| Crystal | Space group | Method | Remark | ΔE vs. anatase [meV atom⁻¹] |
|---|---|---|---|---|
| TiO2 | Pnma | PBE | doubtful: it includes the strain energy of another functional's geometry | 8.94 |